Rb2AgAuCl6 (space group I4/mmm) | HSEsol | unit cell volume: 559.6 Å³ | number of atoms in the cell: 20 | volume per atom: 27.98 Å³
La3Sn2Si (space group C2/c) | DFT (r2SCAN) | unit cell volume (24 atoms): 725.3 Å³